AFQMC on the volume (against r2SCAN) gives strontium tetraborate (SrB4O7) in Pmn21 a correction by AFQMC to the volume of -0.7 %.
AFQMC on the volume (against r2SCAN+rVV10) predicts that K1 Na2 Sb1 in Fm-3m has a correction by AFQMC to the volume of 0.7 %.